[r2SCAN] Ag2CdGeTe4 (I-4): unit cell volume (16 atoms) = 516.7 Å³
[r²SCAN+rVV10] rhombohedral HfSi6C2Ge5 (R3m): unit cell volume (hexagonal axes, Z = 3) = 783.9 Å³
[r2SCAN] hexagonal In2Ta3S6 (P-62m): unit cell volume (11 atoms) = 231.6 Å³
[r2SCAN] CaRhZn (Imma): unit cell volume (Z = 4) = 215.0 Å³
[MACE-MPA-0 (machine-learned potential)] triclinic HfScAu8Zn2 (P-1): unit cell volume (12 atoms) = 215.9 Å³
[HSE06] Ti2Pt3 (C2/m): unit cell volume (Z = 2) = 152.5 Å³
[HSE06] rhombohedral Ca2AsI (R-3m): unit cell volume (hexagonal axes) = 375.1 Å³, number of formula units Z = 3
[HSE06] KNi2Te2 (I4/mmm) (remark: doubtful: it relaxed to a cell whose proportions differ from the given one's by over 8%): unit cell volume (10 atoms) = 238.2 Å³
[r2SCAN] tetragonal Fe7Al (I4/mmm) (remark: doubtful): unit cell volume (Z = 2) = 190.0 Å³
[PET-OMat-S (machine-learned potential)] Co3Ag3Sn2 (Pmm2): unit cell volume (Z = 1) = 130.6 Å³, volume per atom = 16.32 Å³
[r2SCAN] rhombohedral Zn3N2 (R-3m): unit cell volume (hexagonal axes, 15 atoms) = 194.1 Å³, volume per atom = 12.94 Å³
[rigid-ion Morse (force field)] monoclinic TiGeO4 (P21/c): unit cell volume (12 atoms) = 119.1 Å³
[SevenNet-0 (machine-learned potential)] paramontroseite VO2 (Pnma) (remark: doubtful: it relaxed to a cell whose proportions differ from the given one's by over 8%): unit cell volume = 136.7 Å³, number of formula units Z = 4
[MACE-MPA-0 (machine-learned potential)] orthorhombic CrGa4 (Immm) (remark: not the ground state): unit cell volume = 181.3 Å³, number of formula units Z = 2, volume per atom = 18.13 Å³
[SevenNet-0 (machine-learned potential)] tetragonal CuNi4AlP (P4/mmm): unit cell volume = 81.57 Å³, number of atoms in the cell = 7, volume per atom = 11.65 Å³
[MACE-MPA-0 (machine-learned potential)] orthorhombic CaCu2O3 (Pmmn): unit cell volume = 153.6 Å³, number of atoms in the cell = 12
[LAK] tetragonal CoGa2 (P4/mmm): unit cell volume = 45.92 Å³, number of formula units Z = 1, volume per atom = 15.31 Å³
[mBEEF] A15 Ta3Pt: unit cell volume = 133.0 Å³, number of atoms in the cell = 8, volume per atom = 16.62 Å³
[PBE+D3(BJ)] CdHgS2 (P3m1): unit cell volume = 205.9 Å³, number of atoms in the cell = 8
[PW91] orthorhombic KLaHf2O6 (Amm2): unit cell volume (Z = 2) = 281.9 Å³, volume per atom = 14.09 Å³
[r2SCAN] orthorhombic MnPdGe2 (Pmn21): unit cell volume (Z = 2) = 127.0 Å³, volume per atom = 15.87 Å³
[r²SCAN+rVV10] Na(HNO3)3(NO3) (R3): unit cell volume (hexagonal axes, 60 atoms) = 700.8 Å³
[r2SCAN] tetragonal LuCr2Ga4 (I4/mmm): unit cell volume (Z = 2) = 228.6 Å³
[r2SCAN] tetragonal BaRh6P4 (I4/mmm): unit cell volume (22 atoms) = 363.4 Å³
[r2SCAN] orthorhombic Ba28Al11 (Imm2): unit cell volume (Z = 2) = 3526 Å³, volume per atom = 45.21 Å³
[PBEsol] tetragonal MgCdS2 (P-4m2): unit cell volume = 94.48 Å³, number of formula units Z = 1
[PBE] rhombohedral Na2PdO6 (R-3): unit cell volume (hexagonal axes, Z = 3) = 323.0 Å³, volume per atom = 11.96 Å³
[r2SCAN] monoclinic Ca8Rh2Zn (Cm): unit cell volume = 667.3 Å³, number of formula units Z = 2
[WC] hexagonal HgZnS2 (P63mc): unit cell volume = 180.3 Å³, number of formula units Z = 2, volume per atom = 22.53 Å³
[PET-OMAD-S (machine-learned potential)] monoclinic LiScTe4 (P21/c): unit cell volume (Z = 2) = 335.3 Å³
[PBEsol] Cs2Rb2NaLi3S4 (Fmm2): unit cell volume = 1208 Å³, number of formula units Z = 4
[PBE] monoclinic GeSn5N8 (Pm): unit cell volume (14 atoms) = 227.1 Å³, volume per atom = 16.22 Å³